revPBE+D3 predicts that L21 AlNbNi2 has a cell volume V of 204.8 Å³, a number of atoms in the cell of 16 and a volume per atom of 12.80 Å³.
HSE06 gives O9V4 in Pnma (remark: doubtful: the cell isn't fully relaxed) a cell volume V (Z = 4) of 619.0 Å³.
r²SCAN gives Hf4N3 in C2/m a cell volume V of 184.7 Å³, a number of atoms in the cell of 14 and a volume per atom of 13.19 Å³.
PBEsol predicts that As2BaHgSr in P3m1 has a cell volume V of 149.9 Å³, a number of formula units Z of 1 and a volume per atom of 29.97 Å³.
PBEsol gives CuPdRhZr in Pmmm a cell volume V of 59.08 Å³ and a number of atoms in the cell of 4.
LDA gives Al in Cmcm a cell volume V (4 atoms) of 68.15 Å³.
B3LYP predicts that BaCuTeF in P4/nmm has a cell volume V of 196.6 Å³ and a number of formula units Z of 2.
PBE predicts that C5GeSi5Sn in P3 has a cell volume V (12 atoms) of 153.9 Å³.
PBEsol predicts that C49 Si2Ti has a cell volume V (12 atoms) of 166.8 Å³ and a volume per atom of 13.90 Å³.
r²SCAN gives FeLa2NiRu2 in C2/m a cell volume V (12 atoms) of 216.7 Å³ and a volume per atom of 18.06 Å³.
r²SCAN predicts that KBa3Si5B7O24 in P3 has a cell volume V of 469.2 Å³, a number of atoms in the cell of 40 and a volume per atom of 11.73 Å³.
r²SCAN gives Ge2Si in P-1 a cell volume V (Z = 6) of 393.1 Å³.
PET-MAD-S 1.6 (machine-learned potential) predicts that hcp Mg has a cell volume V (2 atoms) of 45.53 Å³.
CHGNet 0.3.0 (machine-learned potential) gives CDy2N2O2 in P-3m1 a cell volume V of 99.01 Å³ and a number of atoms in the cell of 7.
LDA gives AgBi2Cu4Ni in Pm a cell volume V (Z = 1) of 126.2 Å³.
r²SCAN gives AsBMnO in Pmc21 a cell volume V of 118.2 Å³, a number of formula units Z of 2 and a volume per atom of 14.78 Å³.
r2SCAN+rVV10 predicts that Ag3CsS2 in P-3m1 has a cell volume V (Z = 1) of 173.8 Å³.
HSE06 gives Hg2MgS6Zn3 in P1 a cell volume V of 266.8 Å³, a number of formula units Z of 1 and a volume per atom of 22.23 Å³.
PBEsol predicts that CoBe3O in P-4m2 has a cell volume V (Z = 4) of 156.6 Å³.
r²SCAN predicts that Ru3NiGa4 in R-3m has a cell volume V (hexagonal axes, 24 atoms) of 315.8 Å³ and a volume per atom of 13.16 Å³.
rev-vdW-DF2 gives Ge5S2Se4Te4 in P3m1 a cell volume V (15 atoms) of 357.9 Å³ and a volume per atom of 23.86 Å³.
r²SCAN predicts that As3Ga2Mn in Imm2 has a cell volume V (Z = 2) of 276.1 Å³.
r²SCAN gives CrMo14W in P4/mmm a cell volume V (Z = 1) of 247.0 Å³ and a volume per atom of 15.44 Å³.
r²SCAN predicts that Sn2W in P6222 has a cell volume V (Z = 3) of 174.9 Å³.